First-principles data

1. Bi2Cu4Te3Se2 [R-3m]: HSEsol volume per atom 24 Å³ per atom
2. Hf$_2$Pd$_3$Zr [P4/mmm, no. 123]: r²SCAN volume per atom 18 Å³ per atom
3. Zr6FeP2 [P-62m]: r²SCAN volume per atom 19 Å³ per atom
4. As$_2$HfNi$_4$ [P4$_2$/mnm, no. 136]: r²SCAN volume per atom 13 Å³ per atom
5. wurtzite MgSe [P63mc], +2.4% biaxial strain in the (10-10) plane: PBEsol volume per atom 27 Å³ per atom
6. Ge$_3$O$_{12}$Sr$_3$Y$_2$ [Ia-3d, no. 230]: HSE06 volume per atom 14 Å³ per atom
7. CdMg$_5$S$_6$ [C2/m, no. 12]: r²SCAN volume per atom 18 Å³ per atom
8. Hf4SnS8Te2 [P3m1]: rVV10 volume per atom 25 Å³ per atom